DFT results

With HSE, we obtain for Al on Hf's site next to Y on Hf's site in monoclinic HfO2 [P21/c] (remark: the host may rearrange around Al_Hf–Y_Hf(0); the host may rearrange around Al_Hf(+1); the host may rearrange around Y_Hf(+1)) a binding energy Eb (positive = bound) for Fermi level at the host's own trapped hole's level of 1.19 eV.
With r²SCAN, we obtain for Li on Ga's site next to interstitial F in wurtzite GaN [P63mc] (remark: Li_Ga–F_i can rearrange into a lower defect; F_i can rearrange into a lower defect) a binding energy Eb (positive = bound) for Li_Ga⁻ + Fᵢ⁰ → (Li_Ga–Fᵢ)⁻ of 1.81 eV, a binding energy Eb (positive = bound) for Li_Ga⁻ + Fᵢ⁻ → (Li_Ga–Fᵢ)²⁻ of 0.57 eV and a binding energy Eb (positive = bound) for Li_Ga²⁻ + Fᵢ⁻ → (Li_Ga–Fᵢ)³⁻ of -0.56 eV.
With HSE, we obtain for the Ga_Hf-Sc_Hf complex in ordered Hf₀.₅Zr₀.₅O₂ [Pc] (modeled as an ordered alloy) (remark: Ga_Hf–Sc_Hf(-4) can rearrange into a lower defect; some electrons of Ga_Hf–Sc_Hf(-4) may be the host's own; the host may rearrange around Ga_Hf–Sc_Hf(-4); some electrons of Ga_Hf(-3) may be the host's own; the host may rearrange around Ga_Hf(-3)) a binding energy Eb (positive = bound) for Fermi level at the conduction band minimum of -0.32 eV.
With r²SCAN, we obtain for the N_P-Zn_Ga complex in gallium phosphide a binding energy Eb (positive = bound) for N_P⁰ + Zn_Ga⁻ → (N_P–Zn_Ga)⁻ of 0.17 eV.